First-principles data

Calculations on tetragonal MoBaN₂ (space group P4/nmm) with PBEsol+DMFT yield a largest persistent d-electron local moment in the paramagnet of 0.538 μ_B, a max. instantaneous d moment of 1.752 μ_B and a ratio of the quasiparticle effective mass to the band mass of 1.690.

With r2SCAN+rVV10, we obtain for rhombohedral Sb₁₆Te₃ (space group R3̄m) a ΔH_f of -0.03 eV atom⁻¹.

Calculations on tetragonal GaY₃MgSi (space group I4/mmm) with DFT (r2SCAN) yield a density of states within about 0.4 eV of the Fermi energy of 0.632 states/eV per atom, a highest Γ-point phonon frequency of the simulation cell of 240.8 cm^-1 and an enthalpy of mixing ΔH_mix from the P4/mmm end members MgY₃Ga₂ and MgY₃Si₂ of 8.840 meV atom⁻¹.

Calculations on monoclinic As₂Se₂S (space group C2/m) with r2SCAN with spin–orbit coupling (remark: The undoped crystal's own electrons and holes change the coefficient by 10 μV/K or more up to 10¹⁹ per cm³ at 900 K, and the second set's often at heavier doping and lower temperature too. Those values hang on the gap, and on giving electrons and holes the same relaxation time. r2SCAN usually makes a gap too narrow. HSE06 gives these bands a gap of 1.18 eV) yield an intrinsic S at T = 600 K (DOS scattering model) of -696 uV/K and an intrinsic S at T = 900 K (DOS scattering model) of -472 uV/K.